## RhNi$_{14}$Co [No. 38]
r²SCAN results
average atomic basin volume of cobalt from Bader analysis: 10.2 Å3
average atomic basin volume of nickel from Bader analysis: 10.6 Å3
average atomic basin volume of rhodium from Bader analysis: 14.0 Å3

## In$_{3}$N [No. 156]
r²SCAN results
ρ$_{calc}$: 7.05 g/cm^3
cohesive energy: 3.03 eV per atom
Fermi-level density of states: 0.21 per eV per atom

## InCu$_{2}$Sr [No. 166]
r²SCAN results
resistivity–mean free path product along the worst axis: 35.3 ×10⁻¹⁶ Ω m²

## CrInZn$_{2}$S$_{5}$ [No. 8]
r2SCAN+rVV10 results
largest local moment: 2.83 μ_B
saturation magnetization: 0.00 T
energetic preference for ferromagnetism over the lowest-lying alternative ordering: -8 meV per magnetic atom

## Ca1 Mo2 O8 Pa1 [I-4, #82]
r2SCAN+U results
ρ$_{calc}$: 6.65 g/cm^3

## C$_{13}$H$_{16}$O$_{3}$Si [No. 9]
r2SCAN+rVV10 results
convex hull distance ΔE$_{hull}$: 284 meV per atom
cohesive energy: 4.80 eV per atom
ρ$_{calc}$: 1.36 g/cm^3

## ZnNaHP$_{2}$O$_{7}$ [No. 2], at 300 K
r²SCAN results
frequency at 50% cumulative lattice thermal conductivity for 100 nm grains: 61 cm^-1
frequency at 90% cumulative lattice thermal conductivity for 100 nm grains: 289 cm^-1

## HfO2 [Pca21], Sc on Hf's site next to Ta on Hf's site
r²SCAN results
remark: some electrons of Sc_Hf–Ta_Hf(-4) may be the host's own; some electrons of Ta_Hf(-3) may be the host's own
binding energy of the complex (Sc$_{Hf}^{-}$ + Ta$_{Hf}^{3-}$ ⇌ (Sc$_{Hf}$–Ta$_{Hf}$)$^{4-}$, > 0 is attractive): -0.31 eV

## Nb$_{3}$Ti [No. 123]
r²SCAN results
small-sphere absorption in water over the 400–700 nm range: 14 μm²/μm³
small-sphere absorption in water over the 700–1350 nm range: 3.8 μm²/μm³

## Nb$_{3}$TeCl$_{7}$ (2L)
r2SCAN+rVV10 results
work of adhesion: 0.231 J m⁻²
shear stiffness: 13.5 GPa/nm
vertical distance between the layers' facing surface atoms: 2.94 Å

## BaFeC$_{2}$O$_{6}$ [No. 2]
HSE06 results
largest sphere-integrated Fe moment magnitude: 3.48 μ_B

## PdCaTeO$_{6}$ [No. 163]
r²SCAN results
elastic shear modulus: 56 GPa
Young's modulus: 145 GPa

## CuNiY [No. 51]
PBEsol results
unit cell dimension a: 4.006 Å
unit-cell edge length b: 3.626 Å
unit-cell edge length c: 7.104 Å

## V$_{2}$TeO$_{7}$ [No. 29], (010) slab
r²SCAN results
specific surface energy: 0.09 J m⁻²

## sodium zinc phosphate [No. 14], substitutional Al impurity at the Zn site, in the growth that favours it most
r2SCAN with HSE06 band edges results
formation energy at the VBM for charge state +1: -3.27 eV
formation energy at the VBM for charge state -1: 7.60 eV

## CaSc2Te4 [P2/m]
r2SCAN+rVV10 results
one-dimensional r.m.s. amplitude of vibration of calcium atoms at 298 K: 0.108 Å
one-dimensional r.m.s. amplitude of vibration of scandium atoms at 298 K: 0.104 Å
one-dimensional r.m.s. amplitude of vibration of tellurium atoms at 298 K: 0.101 Å

## ZnAgTa$_{2}$ [No. 35]
r²SCAN results
total DOS at the Fermi energy calculated with SOC: 0.58 per eV per atom

## Ba2MgAsP [Cmc21]
r2SCAN+rVV10 results
heat capacity per unit mass at constant volume and 298 K: 0.293 J g⁻¹ K⁻¹

## KScS2 [R-3m], holes
r2SCAN+SOC results
maximum S²σ/τ at 300 K: 11 ×10¹⁰ W/(m K² s)
maximum S²σ/τ at 600 K: 26 ×10¹⁰ W/(m K² s)
maximum S²σ/τ at 900 K: 39 ×10¹⁰ W/(m K² s)

## HfMnY$_{2}$O$_{6}$ [No. 14]
r2SCAN+U results
magnetization M: 0.00 μ_B/atom

## AlYGeO$_{5}$ [No. 55], (021) slab
r²SCAN results
specific surface energy: 1.56 J m⁻²

## PdKFr$_{2}$F$_{6}$ [No. 139]
r²SCAN results
absolute local spin moment on Pd including SOC: 0.60 μ_B

## MgPtGa [P-62m]
r²SCAN results
elastic tensor component C$_{11}$: 157 GPa
elastic tensor component C$_{12}$: 99.5 GPa
elastic tensor component C$_{13}$: 109 GPa
elastic tensor component C$_{33}$: 109 GPa
elastic tensor component C$_{44}$: 55.7 GPa

## TaAgS$_{3}$ [No. 11]
r2SCAN+rVV10 results
silver electric field gradient (V$_{zz}$): 13.3 ×10²¹ V/m²
asymmetry parameter of the electric field gradient at Ag: 0.99
tantalum electric field gradient (V$_{zz}$): 20.5 ×10²¹ V/m²
asymmetry parameter of the electric field gradient at Ta: 0.89
magnitude of e²qQ/h at the Ta site: 1572 MHz
highest Ta NQR frequency: 308 MHz